compound & space group & system & theory & remark & Seebeck coefficient S at T = 600 K and doping concentration 1e+18 cm⁻³ [μV/K] & Seebeck coefficient S at T = 600 K and doping concentration 1e+19 cm⁻³ [μV/K] & Seebeck coefficient S at T = 600 K and doping concentration 1e+20 cm⁻³ [μV/K] & Seebeck coefficient S at T = 600 K and doping concentration 1e+21 cm⁻³ [μV/K] \\
\hline
CdC7H2O6·3H2O & P1 & electrons & r²SCAN+SOC & The electrons are so heavy that they may hop rather than move in bands, which the calculation assumes & -773 & -575 & -376 & -176 \\
monoclinic Ba₂BiTaO₆ & - & holes in the valence band & HSE06+SOC & - & 588 & 391 & 206 & 79 \\